BaSr2In6 (P6/mmm); DFT-r2SCAN; bare Drude plasma energy: 3.07 eV; lowest bare plasma energy over all polarisations: 2.97 eV; lowest bulk plasmon energy: 10.23 eV; −ε′/ε″ (633 nm): 0.39; solar absorptance at zero transmittance: 52 %; light transmittance τ$_v$ of a 10 nm layer: 38 %
BaZn$_2$Si$_2$O$_7$ (Cmcm, No. 63), Ba-site K (K$_\text{Ba}$); r²SCAN with HSE06 band edges (remark: further charges may be stable); unpaired-electron count n$_{unp}$ at a net charge of 0: 1; unpaired-electron count n$_{unp}$ at a net charge of -1: 0.00
Rb$_2$CaHgF$_6$ (Fm$\bar{3}$m, No. 225); DFT-PBEsol (remark: doubtful); directionally averaged hole effective mass (harmonic mean): 1.557 m_0
rubidium iron pyrophosphate (RbFeP$_2$O$_7$) (P2$_1$/c, No. 14), (010) facet, terminated by half a layer of O over O, O, O, FePO, P, Rb, O, O, O, O, Rb, P, FePO, O, O, O and 2 O; r²SCAN+U; Fe magnetic moment (topmost sites, within atomic spheres): 3.80 Bohr magnetons